DFT results

Q: What does r2SCAN give for monoclinic La3AuO6 (space group P2/m, #10)?
A: The elastic modulus c11 is 200 GPa, the elastic modulus c12 is 96.6 GPa, the elastic modulus c13 is 102 GPa, the elastic modulus c22 is 283 GPa, the elastic modulus c23 is 62.1 GPa and the elastic modulus c33 is 160 GPa.

Q: What does r2SCAN+rVV10 give for monoclinic Na2SiO2(OH)2·5H2O (space group P21, #4)?
A: The elastic modulus c44 is 18.7 GPa, the elastic modulus c55 is 15.0 GPa, the elastic modulus c66 is 17.1 GPa, the elastic modulus c15 is -3.4 GPa, the elastic modulus c25 is 1.0 GPa and the elastic modulus c35 is -0.6 GPa.

Q: What does r2SCAN+rVV10 give for monoclinic SrCaSn2Te4 (space group P2/m, #10)?
A: The elastic modulus c46 is 16.3 GPa.

Task: estimate the r2SCAN result for monoclinic BaSrMgSi2O7 (space group P21, #4).
Answer: elastic modulus c11 139 GPa, elastic modulus c12 59.1 GPa, elastic modulus c13 62.0 GPa, elastic modulus c22 152 GPa, elastic modulus c23 69.7 GPa and elastic modulus c33 158 GPa

Q: What does r2SCAN give for tetragonal Mg5In4Bi (space group P4/mmm, #123) (remark: elastically unstable)?
A: The elastic modulus c11 is 28.9 GPa, the elastic modulus c12 is 60.3 GPa, the elastic modulus c13 is 42.6 GPa, the elastic modulus c33 is 60.1 GPa, the elastic modulus c44 is 10.1 GPa and the elastic modulus c66 is 16.1 GPa.

Task: estimate the r2SCAN result for monoclinic La4Al6O15 (space group C2/c, #15).
Answer: elastic modulus c46 14.3 GPa

Q: What does r2SCAN give for triclinic Ba9Nb2O(CN2)N8 (space group P-1, #2)?
A: The elastic modulus c45 is -1.4 GPa, the elastic modulus c46 is -0.4 GPa and the elastic modulus c56 is 0.6 GPa.

Task: estimate the r2SCAN result for trigonal TiNi3Ga2 (space group P-3m1, #164).
Answer: elastic modulus c11 285 GPa, elastic modulus c12 140 GPa, elastic modulus c13 115 GPa, elastic modulus c33 310 GPa, elastic modulus c44 49.9 GPa and elastic modulus c14 34.4 GPa